1. C13H4F5N in P-1, triclinic: r²SCAN+rVV10 shifted to the HSE06 gap computed absorption edge offset above Eg 0.00 eV, direct absorption onset at α = 10 μm⁻¹ 2.68 eV, α_dir(589 nm) 0.00 per μm, η_max of an ideal 0.5 μm thick solar cell (direct transitions only) 10.4 %
2. ordered CaTe0.5Se0.5 in P4/mmm, tetragonal: r²SCAN+rVV10 shifted to the HSE06 gap computed absorption edge offset above Eg 0.80 eV, direct absorption onset at α = 10 μm⁻¹ 3.67 eV, α_dir(589 nm) 0.00 per μm, η_max of an ideal 0.5 μm thick solar cell (direct transitions only) 5.0 %
3. SrCaPdO3 in Imm2, orthorhombic: r²SCAN shifted to the HSE06 gap computed absorption edge offset above Eg 0.78 eV, direct absorption onset at α = 10 μm⁻¹ 3.41 eV, α_dir(589 nm) 0.00 per μm, η_max of an ideal 0.5 μm thick solar cell (direct transitions only) 4.2 %
4. C17H13FO4S in P-1, triclinic: r²SCAN+rVV10 shifted to the HSE06 gap computed absorption edge offset above Eg 0.10 eV, direct absorption onset at α = 10 μm⁻¹ 3.18 eV, α_dir(589 nm) 0.00 per μm, η_max of an ideal 0.5 μm thick solar cell (direct transitions only) 4.7 %